Calculated properties

Q: What does DFT-r2SCAN give for FeSeS (space group Pmn2_1)?
A: The closest Fe–S contact distance is 2.23 Å and the closest Fe–Se contact distance is 2.35 Å.